First-principles data

Within r2SCAN meta-GGA, C36 TaCo2 (space group P63/mmc) is found to have a states at the Fermi level per eV per atom of its element (Ta 5d) of 1.49 and a states at the Fermi level per eV per atom of its element (Co 3d) of 0.96. CsRhIrSb2 (space group I-4m2) was studied in r2SCAN+rVV10, where its states at the Fermi level per eV per atom of its element (Rh 4d) equals 0.25, its states at the Fermi level per eV per atom of its element (Ir 5d) equals 0.27, its states at the Fermi level per eV per atom of its element (Sb 5s) equals 0.009 and its states at the Fermi level per eV per atom of its element (Sb 5p) equals 0.32. TmIr3B2 (space group P6/mmm) was studied in r2SCAN meta-GGA, where its states at the Fermi level per eV per atom of its element (Tm 5d) equals 0.18, its states at the Fermi level per eV per atom of its element (Ir 5d) equals 0.33 and its states at the Fermi level per eV per atom of its element (B 2p) equals 0.13. Within r2SCAN meta-GGA, BaAgIn2 (space group Cmcm) is found to have a states at the Fermi level per eV per atom of its element (Ba 5d) of 0.53, a states at the Fermi level per eV per atom of its element (Ag 4d) of 0.057, a states at the Fermi level per eV per atom of its element (In 5s) of 0.066 and a states at the Fermi level per eV per atom of its element (In 5p) of 0.51. Within r2SCAN meta-GGA, Hf4NiCuSb2 (space group Pm) is found to have a states at the Fermi level per eV per atom of its element (Hf 5d) of 0.91, a states at the Fermi level per eV per atom of its element (Ni 3d) of 0.61, a states at the Fermi level per eV per atom of its element (Cu 3d) of 0.17, a states at the Fermi level per eV per atom of its element (Sb 5s) of 0.009 and a states at the Fermi level per eV per atom of its element (Sb 5p) of 0.085. NiPTe (space group Pbcn) was studied in r2SCAN+rVV10, where its states at the Fermi level per eV per atom of its element (Ni 3d) equals 0.39, its states at the Fermi level per eV per atom of its element (P 3p) equals 0.10, its states at the Fermi level per eV per atom of its element (Te 5s) equals 0.016 and its states at the Fermi level per eV per atom of its element (Te 5p) equals 0.23. TiFeSi2 (space group Immm) was studied in r2SCAN meta-GGA, where its states at the Fermi level per eV per atom of its element (Ti 3d) equals 0.73, its states at the Fermi level per eV per atom of its element (Fe 3d) equals 0.67 and its states at the Fermi level per eV per atom of its element (Si 3p) equals 0.10.